We ran DFT-r2SCAN on orthorhombic Ag-Zn-Al compound AgZnAl [Imm2] and found that its real part of the relative permittivity at 633 nm is -21 and its absorptive part ε2 of the complex permittivity for 633 nm light is 21.

When Mo3AuN [Pm-3m] is calculated with DFT-r2SCAN, the real part of the relative permittivity at 633 nm is -5.4 and the absorptive part ε2 of the complex permittivity for 633 nm light is 26.

When monoclinic Ba-Pt-Zn compound Ba3Pt4Zn7 [C2/m] is calculated with DFT-r2SCAN, the real part of the relative permittivity at 633 nm is -3.5 and the absorptive part ε2 of the complex permittivity for 633 nm light is 16.

When Ni3Zn5 [Cmmm] is calculated with DFT-r2SCAN, the real part of the relative permittivity at 633 nm is -4.8 and the absorptive part ε2 of the complex permittivity for 633 nm light is 11.

When orthorhombic Sc-Ni-Sn compound ScNiSn2 [Cmcm] is calculated with DFT-r2SCAN, the real part of the relative permittivity at 633 nm is 4.4 and the absorptive part ε2 of the complex permittivity for 633 nm light is 21.

When orthorhombic In-Ga-Sn compound In3Ga2Sn3 [Immm] is calculated with DFT-r2SCAN, the real part of the relative permittivity at 633 nm is -44 and the absorptive part ε2 of the complex permittivity for 633 nm light is 25.

When orthorhombic tantalum platinum selenide (TaPtSe5) [Cmcm] is calculated with r2SCAN+rVV10, the real part of the relative permittivity at 633 nm is 6.1 and the absorptive part ε2 of the complex permittivity for 633 nm light is 12.

We ran DFT-r2SCAN on orthorhombic Y-Mg-Zn compound YMg2Zn [Cmcm] and found that its real part of the relative permittivity at 633 nm is -16 and its absorptive part ε2 of the complex permittivity for 633 nm light is 20.

We ran DFT-r2SCAN on orthorhombic Sc-Ni-Sn compound Sc2NiSn6 [Cmmm] and found that its real part of the relative permittivity at 633 nm is -4.4 and its absorptive part ε2 of the complex permittivity for 633 nm light is 27.

When hexagonal Sr-Y-Pd-In compound SrYPd4In2 [P-6m2] is calculated with DFT-r2SCAN, the real part of the relative permittivity at 633 nm is -5.0 and the absorptive part ε2 of the complex permittivity for 633 nm light is 9.7.

We ran DFT-r2SCAN on tetragonal Sr-Rh-Pd-Sn compound SrRhPdSn2 [P4/nmm] and found that its real part of the relative permittivity at 633 nm is -7.2 and its absorptive part ε2 of the complex permittivity for 633 nm light is 9.8.

We ran DFT-r2SCAN on orthorhombic Ba-Mg-Ga compound BaMgGa [Pnma] and found that its real part of the relative permittivity at 633 nm is 0.93 and its absorptive part ε2 of the complex permittivity for 633 nm light is 19.

When tetragonal La-Mg-Rh compound La2MgRh2 [P4/mbm] is calculated with DFT-r2SCAN, the real part of the relative permittivity at 633 nm is -0.59 and the absorptive part ε2 of the complex permittivity for 633 nm light is 23.

When orthorhombic Mg-Zr-Bi compound MgZr6Bi [Amm2] is calculated with DFT-r2SCAN, the real part of the relative permittivity at 633 nm is -2.6 and the absorptive part ε2 of the complex permittivity for 633 nm light is 24.

When orthorhombic Ta-Ru compound TaRu5 [Cmmm] is calculated with DFT-r2SCAN, the real part of the relative permittivity at 633 nm is -6.0 and the absorptive part ε2 of the complex permittivity for 633 nm light is 40.

When tetragonal Nb-Ru-Ir compound Nb4Ru4Ir5 [I4/m] is calculated with DFT-r2SCAN, the real part of the relative permittivity at 633 nm is 5.4 and the absorptive part ε2 of the complex permittivity for 633 nm light is 42.

We ran DFT-r2SCAN on Ba2Au4In3Ga [P-4m2] and found that its real part of the relative permittivity at 633 nm is -14 and its absorptive part ε2 of the complex permittivity for 633 nm light is 17.

When tetragonal BiOSe2Te [P4/nmm] is calculated with DFT-r2SCAN, the real part of the relative permittivity at 633 nm is 1.5 and the absorptive part ε2 of the complex permittivity for 633 nm light is 7.4.

When LaIn2Sb2 [Cmcm] is calculated with r2SCAN+rVV10, the real part of the relative permittivity at 633 nm is 2.3 and the absorptive part ε2 of the complex permittivity for 633 nm light is 25.

We ran DFT-r2SCAN on monoclinic scandium palladium germanide (Sc2Pd3Ge2) [C2/m] and found that its real part of the relative permittivity at 633 nm is 1.9 and its absorptive part ε2 of the complex permittivity for 633 nm light is 20.

We ran DFT-r2SCAN on SrIrAs2 [R-3m] and found that its real part of the relative permittivity at 633 nm is 8.9 and its absorptive part ε2 of the complex permittivity for 633 nm light is 10.

When hexagonal Ca-Au-Zn-Sn compound Ca2AuZnSn2 [P-6m2] is calculated with DFT-r2SCAN, the real part of the relative permittivity at 633 nm is 9.1 and the absorptive part ε2 of the complex permittivity for 633 nm light is 14.

When rhombohedral Ca-Rh-Zn compound Ca3Rh7Zn2 [R-3m] is calculated with DFT-r2SCAN, the real part of the relative permittivity at 633 nm is -14 and the absorptive part ε2 of the complex permittivity for 633 nm light is 24.

When Ba3Mg2Au4 [C2/m] is calculated with DFT-r2SCAN, the real part of the relative permittivity at 633 nm is -9.1 and the absorptive part ε2 of the complex permittivity for 633 nm light is 12.

We ran DFT-r2SCAN on orthorhombic Mg-Pd-In compound Mg6PdIn5 [Cmmm] and found that its real part of the relative permittivity at 633 nm is -21 and its absorptive part ε2 of the complex permittivity for 633 nm light is 23.

We ran DFT-r2SCAN on tetragonal Nb-Pd-Al compound NbPd2Al3 [P4/mmm] and found that its real part of the relative permittivity at 633 nm is -3.5 and its absorptive part ε2 of the complex permittivity for 633 nm light is 22.

When Y3Al2Ge4 [P-1] is calculated with DFT-r2SCAN, the real part of the relative permittivity at 633 nm is 3.8 and the absorptive part ε2 of the complex permittivity for 633 nm light is 26.

When tetragonal lanthanum palladium copper antimonide (La2Pd3CuSb4) [P-4m2] is calculated with DFT-r2SCAN, the real part of the relative permittivity at 633 nm is 3.8 and the absorptive part ε2 of the complex permittivity for 633 nm light is 18.

When rhombohedral titanium telluride (TiTe2) [R-3m] is calculated with r2SCAN+rVV10, the real part of the relative permittivity at 633 nm is 6.1 and the absorptive part ε2 of the complex permittivity for 633 nm light is 5.5.

When Ca2NiAgN [P4/mmm] is calculated with DFT-r2SCAN, the real part of the relative permittivity at 633 nm is 1.8 and the absorptive part ε2 of the complex permittivity for 633 nm light is 12.

We ran DFT-r2SCAN on ScAu2In2 [Pmmn] and found that its real part of the relative permittivity at 633 nm is -4.6 and its absorptive part ε2 of the complex permittivity for 633 nm light is 32.

When cubic vanadium manganese iron silicide (VMnFeSi) [F-43m] is calculated with DFT-r2SCAN, the real part of the relative permittivity at 633 nm is 39 and the absorptive part ε2 of the complex permittivity for 633 nm light is 45.